First-principles data

| Compound | Symmetry | Functional | Result |
|---|---|---|---|
| GeSi2 | P3m1 | DFT-PBEsol | volume of the unit cell 250.2 Å³; number of atoms in the cell 12 |
| GaAlTe3 | Cm, No. 8 | DFT-PBEsol | volume of the unit cell 564.3 Å³; number of atoms in the cell 20; volume per atom 28.21 Å³ |
| C15 ZrCr2 | Fd-3m, No. 227 | DFT-HSE06 | conventional cell volume 352.5 Å³; number of formula units Z 8 |
| SnGeSeS | R3m, No. 160 | DFT-r2SCAN | volume of the unit cell (hexagonal axes) 315.5 Å³; number of formula units Z 3 |